DFT results

r²SCAN predicts that orthorhombic B4 Fe2 Ta1 [Immm, #71] has an elastic stiffness constant C44 of 197 GPa, an elastic stiffness constant C55 of 202 GPa and an elastic stiffness constant C66 of 232 GPa.
r²SCAN predicts that PbFCl-type LaSeF [P4/nmm] has an elastic stiffness constant C11 of 143 GPa, an elastic stiffness constant C12 of 63.6 GPa, an elastic stiffness constant C13 of 66.9 GPa, an elastic stiffness constant C33 of 116 GPa, an elastic stiffness constant C44 of 44.5 GPa and an elastic stiffness constant C66 of 54.4 GPa.
r2SCAN+rVV10 gives orthorhombic Ag6 Sn1 Te4 [Fmm2, #42] an elastic stiffness constant C44 of 11.4 GPa, an elastic stiffness constant C55 of 12.6 GPa and an elastic stiffness constant C66 of 17.3 GPa.
r²SCAN gives antiperovskite Mn3PtN an elastic stiffness constant C11 of 260 GPa, an elastic stiffness constant C12 of 79.3 GPa and an elastic stiffness constant C44 of 83.9 GPa.
r²SCAN gives Ba2PtAg [P21/m] an elastic stiffness constant C11 of 47.8 GPa, an elastic stiffness constant C12 of 26.6 GPa, an elastic stiffness constant C13 of 21.0 GPa, an elastic stiffness constant C22 of 53.9 GPa, an elastic stiffness constant C23 of 29.4 GPa and an elastic stiffness constant C33 of 52.4 GPa.
r²SCAN gives laffittite (AgHgAsS3) an elastic stiffness constant C46 of -6.2 GPa.
r²SCAN predicts that monoclinic As2 Nb1 [C2/m, #12] has an elastic stiffness constant C46 of 16.7 GPa.
r²SCAN predicts that rhombohedral Ga1 In1 Mg3 O6 [R3m, #160] has an elastic stiffness constant C11 of 232 GPa, an elastic stiffness constant C12 of 124 GPa, an elastic stiffness constant C13 of 100 GPa, an elastic stiffness constant C33 of 237 GPa, an elastic stiffness constant C44 of 58.5 GPa and an elastic stiffness constant C14 of -5.9 GPa.